Computed values

## ZrTaC2 (space group P4/nmm)
DFT (PBEsol) results
density of states within about 0.2 eV of the Fermi level: 0.236 states/eV per atom

## Sm2VRh3Si4 (space group C222), double counting: fixed, kelvin: 600
PBEsol+DMFT at 600 K with a fixed double counting results
remark: 4f levels left out
magnetic ions' share of the states at the poorer edge of the gap by DMFT, taken as 0 if there is no gap or a wide band sets it: 0.0 %